DFT results

Mg3ZnO4 (Cmmm) / DFT (PBEsol) / cell volume 151.1 Å³ / number of formula units Z 2
trigonal Ta3RuN4 (#164) / PET-MAD-S 1.6 (machine-learned potential) / unit cell volume 83.96 Å³ / number of atoms in the cell 8
tetragonal Mn2NiGe (#123) / r2SCAN meta-GGA (remark: doubtful) / volume of the unit cell 53.36 Å³ / number of formula units Z 1
tetragonal NiPtAl4 (#123) / EAM (force field) / unit-cell volume 101.4 Å³ / number of formula units Z 1
Mn (Im-3m) / r2SCAN meta-GGA / volume of the conventional unit cell (2 atoms) 29.84 Å³
rhombohedral LaYLu2O6 (#155) / DFT (PBE) / cell volume V (hexagonal axes) 432.7 Å³ / number of atoms in the cell 30 / volume per atom 14.42 Å³
orthorhombic In3AlSb3P (#25) / MACE-MPA-0 (machine-learned potential) / volume of the unit cell 251.1 Å³ / number of formula units Z 1
triclinic SrCdAs2O7 (#2) / MACE-MPA-0 (machine-learned potential) / cell volume V 318.8 Å³ / number of formula units Z 2
orthorhombic NaSr2Pb2B3N6 (#69) / rev-vdW-DF2 / volume of the unit cell 883.9 Å³ / number of formula units Z 4 / volume per atom 15.78 Å³
trigonal InScN2 (#156) / r2SCAN meta-GGA / conventional cell volume 60.04 Å³ / number of formula units Z 1
monoclinic Pr2AuP2O (#12) / r2SCAN meta-GGA / volume of the conventional unit cell (Z = 4) 495.1 Å³ / volume per atom 20.63 Å³
Ca2MgSe3 (Immm) / PET-OMat-S (machine-learned potential) / unit cell volume (12 atoms) 296.3 Å³
rhombohedral Ta2GaC (#160) / HSE06 hybrid DFT / volume of the unit cell (hexagonal axes) 169.7 Å³ / number of formula units Z 3
trigonal Rh2Ga2Ge (#164) / r2SCAN meta-GGA / cell volume 77.44 Å³ / number of atoms in the cell 5
tetragonal LiNbWO6 (#113) / r²SCAN+D4 / cell volume V 201.8 Å³ / number of atoms in the cell 18 / volume per atom 11.21 Å³
trigonal Ti3SSe2Te3 (#156) / rev-vdW-DF2 / unit-cell volume 214.0 Å³ / number of formula units Z 1
rhombohedral CdHfO3 (#148) / r2SCAN meta-GGA / unit-cell volume (hexagonal axes) 393.6 Å³ / number of formula units Z 6
cubic Cs2NaCrF6 (#225) / PET-OMat-S (machine-learned potential) / volume of the conventional unit cell 695.4 Å³ / number of formula units Z 4
CsLaCdCl6 (P312) / r2SCAN meta-GGA / cell volume (9 atoms) 334.1 Å³
tetragonal PtNi2 (#139) / DFT-LDA / unit cell volume 70.71 Å³ / number of formula units Z 2
MnCoS (F-43m) / SevenNet-l3i5 (machine-learned potential) / cell volume V 160.7 Å³ / number of atoms in the cell 12
ZrMoN2 (P-3m1) / PBEsol+SOC / conventional cell volume (4 atoms) 43.42 Å³ / volume per atom 10.85 Å³
tetragonal Nb5WMo4 (#123) / vdW-DF / unit-cell volume 174.0 Å³ / number of formula units Z 1
trigonal Tl2As2SnS6 (#147) / MACE-MPA-0 (machine-learned potential) / volume of the conventional unit cell (11 atoms) 299.6 Å³
orthorhombic NiB (#62) / r2SCAN meta-GGA / cell volume 63.39 Å³ / number of formula units Z 4
monoclinic YIn5I8 (#5) / r²SCAN+rVV10 / cell volume V (28 atoms) 1095 Å³ / volume per atom 39.09 Å³
cubic FrKAlAgCl6 (#216) / PET-MAD-S 1.6 (machine-learned potential) / unit-cell volume 1053 Å³ / number of atoms in the cell 40
BaVO3 (Pm-3m) / DFT (PBEsol) / conventional cell volume 60.02 Å³ / number of formula units Z 1 / volume per atom 12.00 Å³
monoclinic Li4BaSrO4 (#12) / DFT (PBEsol) (remark: doubtful) / volume of the unit cell (20 atoms) 254.6 Å³ / volume per atom 12.73 Å³
CuGe2N3 (Cmc21) / r2SCAN meta-GGA / volume of the unit cell (Z = 4) 292.3 Å³ / volume per atom 12.18 Å³
CdTiTeO6 (P312) / DFT (PBEsol) / volume of the unit cell (9 atoms) 110.5 Å³
tetragonal Ta3W2Mo (#123) / HSE03 / unit cell volume 100.4 Å³ / number of formula units Z 1 / volume per atom 16.74 Å³